Simulation summary

We ran HSE12s on AuIn2 in I4/mcm and found that its cell volume V is 267.2 Å³ and its number of formula units Z is 4.
When orthorhombic AgKRbAs in #40 is calculated with r2SCAN+rVV10, the cell volume V is 489.6 Å³ and the number of atoms in the cell is 16.
When trigonal Nb2SSe3 in #156 is calculated with GFN1-xTB (tight binding), the cell volume V (6 atoms) is 103.4 Å³.
When RuNiSi in Pnma is calculated with DFT (r2SCAN), the cell volume V (12 atoms) is 142.0 Å³.
We ran DFT (PBEsol) on orthorhombic InKO2 in #33 and found that its cell volume V (16 atoms) is 282.2 Å³.
When cubic Ba3WO6 (tribarium tungstate) in #225 is calculated with DFT (r2SCAN), the cell volume V (40 atoms) is 694.0 Å³.
When monoclinic WSnO5 in #9 is calculated with PET-OMat-S (machine-learned potential), the cell volume V (Z = 4) is 354.0 Å³ and the volume per atom is 12.64 Å³.
When monoclinic ZrO2 (zirconium(IV) oxide) in #11 is calculated with r2SCAN+rVV10, the cell volume V (Z = 2) is 70.26 Å³ and the volume per atom is 11.71 Å³.
We ran vdW-DF-cx on rhombohedral MnS2 (manganese disulphide) in #166 and found that its cell volume V (hexagonal axes, Z = 3) is 154.3 Å³ and its volume per atom is 17.14 Å³.
When rock-salt LaS in Fm-3m is calculated with CHGNet 0.3.0 (machine-learned potential), the cell volume V is 203.0 Å³ and the number of formula units Z is 4.
We ran r2SCAN+D3(BJ) on monoclinic In3P2As in #5 and found that its cell volume V is 630.4 Å³, its number of formula units Z is 4 and its volume per atom is 26.27 Å³.
We ran SevenNet-0 (machine-learned potential) on rhombohedral NbFe2BaO6 in #146 and found that its cell volume V (hexagonal axes, Z = 3) is 400.6 Å³ and its volume per atom is 13.35 Å³.
When monoclinic ScYRb2Se4 in #10 is calculated with PET-OMAD-S (machine-learned potential), the cell volume V (8 atoms) is 225.3 Å³.
We ran DFT (r2SCAN) on triclinic SnRb4O4 in #2 and found that its cell volume V (18 atoms) is 406.4 Å³.
We ran DFT (PBE) on hexagonal Ni5Co3Mg4 in #194 and found that its cell volume V is 315.4 Å³ and its number of formula units Z is 2.
We ran hybrid DFT (HSE06) on monoclinic TiWPb2O6 in #12 and found that its cell volume V is 248.8 Å³ and its number of atoms in the cell is 20.
When orthorhombic NiCoMo2 in #47 is calculated with DFT (PBE), the cell volume V (Z = 1) is 52.25 Å³ and the volume per atom is 13.06 Å³.
When Y2Sc3Rh2 in C2/m is calculated with DFT (PBEsol), the cell volume V (Z = 2) is 308.3 Å³.
When tetragonal Hf2YCsO6 in #123 is calculated with PET-OMat-S (machine-learned potential), the cell volume V (10 atoms) is 141.2 Å³ and the volume per atom is 14.12 Å³.
When tetragonal CoNb4Si in #124 is calculated with DFT (PBEsol), the cell volume V (Z = 2) is 187.2 Å³.
When cubic GaMn3 in #225 is calculated with HISS, the cell volume V (Z = 4) is 264.2 Å³.
When rhombohedral Sc3SbTe6 in #160 is calculated with DFT (LDA), the cell volume V (hexagonal axes) is 860.0 Å³ and the number of atoms in the cell is 30.
When wurtzite boron monophosphide in #186 is calculated with DFT (LDA), the cell volume V is 45.52 Å³ and the number of formula units Z is 2.
We ran DFT (r2SCAN) on tetragonal MoHf2Ge2 in #127 and found that its cell volume V is 173.6 Å³, its number of atoms in the cell is 10 and its volume per atom is 17.36 Å³.
When Heusler Pd2LiGe is calculated with PET-MAD-S 1.6 (machine-learned potential), the cell volume V is 219.0 Å³ and the number of atoms in the cell is 16.
When triclinic HgCdAg2As2S6 in #1 is calculated with PET-OMat-S (machine-learned potential), the cell volume V is 283.4 Å³, the number of atoms in the cell is 12 and the volume per atom is 23.62 Å³.
We ran TM on trigonal TaHfN in #156 and found that its cell volume V (3 atoms) is 42.50 Å³.
When α-tellurium(IV) oxide in #92 is calculated with SevenNet-l3i5 (machine-learned potential), the cell volume V is 188.4 Å³, the number of formula units Z is 4 and the volume per atom is 15.70 Å³.
We ran DFT (PBEsol) on orthorhombic Cu2Mg5Ca in #71 and found that its cell volume V (16 atoms) is 339.6 Å³.
When tetragonal CeBa2O4 in #139 is calculated with DFT (r2SCAN), the cell volume V is 266.3 Å³, the number of atoms in the cell is 14 and the volume per atom is 19.02 Å³.
When orthorhombic CuAgO2 in #47 is calculated with DFT (LDA), the cell volume V (4 atoms) is 48.46 Å³.
We ran DFT (LDA) on orthorhombic Mo3TaTi2 in #65 and found that its cell volume V is 183.9 Å³, its number of atoms in the cell is 12 and its volume per atom is 15.33 Å³.